DFT results

La3InSn2 (space group Pnma) was studied in DFT (r2SCAN), where its unit cell volume (24 atoms) equals 781.9 Å³.
PbSi4CGe4 (space group Cm) was studied in DFT (PBEsol), where its unit cell volume equals 402.6 Å³ and its number of formula units Z equals 2.
Within DFT (r2SCAN), AlAsInSb (space group Pm, monoclinic) is found to have a unit cell volume of 230.3 Å³ and a number of atoms in the cell of 8.
CdMg$_{2}$S$_{2}$Se (space group Cmc2$_{1}$, orthorhombic) was studied in DFT (r2SCAN), where its unit cell volume (24 atoms) equals 589.7 Å³.
FeMnO$_{6}$Sr$_{2}$ (space group P4/mmm, tetragonal) was studied in r2SCAN+U, where its volume of the conventional unit cell equals 224.6 Å³, its number of atoms in the cell equals 20 and its volume per atom equals 11.23 Å³.
Ca$_{5}$O$_{6}$Zn (space group P$\bar{6}$m2, hexagonal) was studied in DFT (PBE), where its unit-cell volume equals 191.4 Å³ and its number of formula units Z equals 1.
Within optB88-vdW, C$_{3}$Si$_{2}$Ta (space group Cm, monoclinic) is found to have a volume of the unit cell of 301.0 Å³ and a number of atoms in the cell of 24.
Within DFT (PBE), MgS$_{2}$ (space group P6$_{3}$/mmc, hexagonal) is found to have a volume of the unit cell of 125.3 Å³ and a number of atoms in the cell of 6.